First-principles data

compound & symmetry & system & functional & result \\
\hline
beta-Ge$_{3}$N$_{4}$ & - & at 300 K & r2SCAN & lattice contribution to the thermal conductivity parallel to a 39 W m⁻¹ K⁻¹; lattice thermal conductivity along [010] 39 W m⁻¹ K⁻¹; phonon thermal conductivity parallel to c 100 W m⁻¹ K⁻¹ \\
Ge1 Rh1 Te3 & R$\bar{3}$, no. 148 & at 300 K & r2SCAN+rVV10 & lattice contribution to the thermal conductivity parallel to a 17 W m⁻¹ K⁻¹; lattice thermal conductivity along [010] 17 W m⁻¹ K⁻¹; phonon thermal conductivity parallel to c 1.6 W m⁻¹ K⁻¹ \\
hetaerolite (ZnMn$_{2}$O$_{4}$) & - & at 600 K & r2SCAN+U & lattice thermal conductivity (k$_{L}$) 8.8 W m⁻¹ K⁻¹; isotopically pure κ$_{ph}$ 8.8 W m⁻¹ K⁻¹; lattice thermal conductivity at a crystallite size of 100 nm 5.9 W m⁻¹ K⁻¹; phonon thermal diffusivity 2.5 mm²/s; constant-volume heat capacity 3.55 MJ/(m³ K); specific-heat-weighted anharmonic phonon linewidth in percent of frequency 3.1 \\
Ca1 O4 W1 & P2/c, no. 13 & at 600 K & r2SCAN & lattice thermal conductivity (k$_{L}$) 1.8 W m⁻¹ K⁻¹; isotopically pure κ$_{ph}$ 1.8 W m⁻¹ K⁻¹; lattice thermal conductivity at a crystallite size of 100 nm 1.7 W m⁻¹ K⁻¹; phonon thermal diffusivity 0.62 mm²/s; constant-volume heat capacity 2.98 MJ/(m³ K); specific-heat-weighted anharmonic phonon linewidth in percent of frequency 7.0 \\